DFT results

Q: What does r2SCAN give for Y4Co3Ga16 (P4/mmm, #123)?
A: The ρ is 6.95 g cm⁻³, the energy relative to competing phases is -10 meV per atom, the atomisation energy per atom is 3.82 eV per atom and the DOS at the Fermi level is 0.16 per eV per atom.

Q: What does r2SCAN give for LaMgPdAg (R3m, #160)?
A: The volume-normalized absorption cross section of a small nanosphere in water (400–700 nm) is 28 μm²/μm³ and the volume-normalized absorption cross section of a small nanosphere in water (700–1350 nm) is 5.3 μm²/μm³.

Task: estimate the r2SCAN+rVV10 result for Rb2KNaBr4 (P2/m).
Answer: conduction-band effective mass 0.38 m0

Task: estimate the r2SCAN result for HfCu2Zn5 (Immm, #71).
Answer: nearest-neighbour bond length d(Cu–Zn) 2.45 Å and nearest-neighbour bond length d(Hf–Cu) 2.83 Å

Q: What does r2SCAN give for MgNb2Ir2 (P4/mbm, #127)?
A: The imaginary part of the dielectric constant due to interband transitions at 0.5 eV is 53, the imaginary part of the dielectric constant due to interband transitions at 0.75 eV is 39, the imaginary part of the dielectric constant due to interband transitions at 1 eV is 32, the imaginary part of the dielectric constant due to interband transitions at 1.25 eV is 36, the imaginary part of the dielectric constant due to interband transitions at 1.5 eV is 32 and the imaginary part of the dielectric constant due to interband transitions at 2 eV is 26.

Q: What does r2SCAN give for BaSbAsO6 (P312, #149)?
A: The lowest optical-branch frequency at the BZ center (negative for an imaginary mode) is 93.96 cm⁻¹, the lattice thermal conductivity (κxx + κyy + κzz)/3 at room temperature is 8.013 W/(m·K), the in-plane (⊥ c) lattice thermal conductivity at room temperature is 9.767 W/(m·K), the phonon thermal conductivity along the c-axis at room temperature is 4.505 W/(m·K) and the isotropic average of the lattice thermal conductivity tensor at room temperature in the absence of isotopic disorder is 8.062 W/(m·K).

Task: estimate the r2SCAN+U result for Na4FeO4 (P-1).
Answer: ρ 2.96 g cm⁻³ and energy relative to competing phases -12 meV per atom

Task: estimate the HSE06 result for holes in TmNiSb (F-43m).
Answer: maximum power factor divided by relaxation time at room temperature 9.0 ×10¹⁰ W/(m K² s), maximum power factor divided by relaxation time at 600 K 24 ×10¹⁰ W/(m K² s) and maximum power factor divided by relaxation time at 900 K 41 ×10¹⁰ W/(m K² s)

Task: estimate the r2SCAN result for CrBe2 Laves phase.
Answer: F_vib(50 K) 83 meV per atom, F_vib(100 K) 82 meV per atom, F_vib(200 K) 78 meV per atom, F_vib(298 K) 68 meV per atom, F_vib(600 K) 4 meV per atom and F_vib(1000 K) -134 meV per atom

Q: What does HSE06 give for NaLiNb2S4 (P-3m1, #164)?
A: The lowest optical-branch frequency at the BZ center (negative for an imaginary mode) is 56.33 cm⁻¹.

Q: What does PET-MAD-S 1.6 (machine-learned potential) give for SbSe2 (C2/m) (started as C2) (remark: doubtful: it includes the strain energy of another functional's geometry)?
A: The ΔEf is -0.22 eV per atom.

Task: estimate the r2SCAN result for SrBiO2(NO3) (Cm, #8).
Answer: electron–LO-phonon coupling constant αe 5.96, Fröhlich polaron coupling constant for holes 5.20, binding energy of the hole polaron 254 meV, m* (hole polaron) 11 m0 and average LO phonon energy 45 meV

Task: estimate the HSE06 result for Cs6Rb2HfSnO8 (P2_1, #4).
Answer: calculated lowest direct bandgap 4.08 eV and calculated band gap including spin-orbit coupling 4.01 eV

Task: estimate the r2SCAN+rVV10 result for tetragonal LiOH(001)/chalcopyrite CuBS2(101).
Answer: W_sep 0.414 J m-2, shortest interatomic distance across the interface 2.03 Å and dipole-induced potential shift at the interface -1.67 eV

Q: What does r2SCAN give for Y3Mg2Au4 (Amm2, #38)?
A: The ε′(633 nm) is -4.4 and the imaginary part of the relative permittivity at 633 nm is 17.

Task: estimate the r2SCAN+U+rVV10 result for NaMnBr5 (P-1, #2).
Answer: magnetic moment 0.43 μ_B/atom

Task: estimate the HSE06 result for Ba2Cu2FeO6 (R-3m, #166).
Answer: calculated bandgap energy 0.00 eV

Q: What does r2SCAN give for Ti3VIr (Pm-3m, #221)?
A: The magnetic moment at the V site is 1.89 μ_B and the magnetic moment at the Ir site is 0.06 μ_B.

Q: What does r2SCAN+rVV10 give for P-3m1 PtSe2(0001) on F-43m BAs(110) (remark: this method failed a lab check: work of separation)?
A: The W_sep is 0.343 J m-2.

Q: What does r2SCAN give for La2Mg (I4/mmm)?
A: The ε′(633 nm) is -8.5 and the imaginary part of the relative permittivity at 633 nm is 23.

Q: What does r2SCAN+rVV10 give for Rb2Nb3Cl9 (C2/m, #12)?
A: The average Bader charge of Rb is 0.87 e, the average Bader charge of Nb is 1.39 e and the average Bader charge of Cl is -0.66 e.

Task: estimate the r2SCAN result for an interstitial helium atom (He_{i}) in Hf2Ta4Rh5Ir2Sb7 (P1, #1) (remark: in a cell of 20 atoms).
Answer: binding energy of a single interstitial He atom -0.62 eV and effective volume of one added helium atom 2.5 Å^3

Task: estimate the r2SCAN result for Fe4CoIr5 (Pmmm, #47).
Answer: stiffness coefficient c44 164 GPa, stiffness coefficient c55 102 GPa and stiffness coefficient c66 175 GPa

Q: What does r2SCAN+rVV10 give for Tl2YGaBr6 (R3, #146)?
A: The in-plane (ab) electron effective mass is 2.7 m0 and the electron effective mass along [001] is 0.68 m0.